Computed values

CsCuZrS₃ in Cmcm, No. 63
functional: ensemble Monte Carlo (on r2SCAN's valleys corrected by HSE06)
remark: with couplings borrowed from higher states
electron mobility parallel to the electric field (Monte Carlo): 46 cm²/Vs
ensemble-averaged electron energy at a field strength of 100 kV/cm: 0.0446 eV
transient electron drift velocity averaged over the initial 50 nm at 100 kV/cm: 0.42 10⁷ cm/s
electron v_d (100 kV/cm): 0.43 10⁷ cm/s